Calculated properties

tetragonal MgLa2Ni2 in P4/mbm, No. 127 by PET-OMAD-S (machine-learned potential) => conventional cell volume 216.1 Å³, number of formula units Z 2, volume per atom 21.61 Å³